{"formula": "ordered Sr0.5Ca0.5TiO3", "sg": "I-42m", "xc": "HSE", "calculated band gap Eg [eV]": 3.80}
{"formula": "Na3TeF", "sg": "Pm-3m", "xc": "HSE06+D3", "calculated band gap Eg [eV]": 3.59}
{"formula": "NbNi2Ba3O9", "sg": "Cm", "xc": "r²SCAN+U", "calculated band gap Eg [eV]": 1.02}
{"formula": "TiTaC", "sg": "P3m1", "case": "with the lattice vectors of TaVC", "xc": "TPSS", "calculated band gap Eg [eV]": 0.00}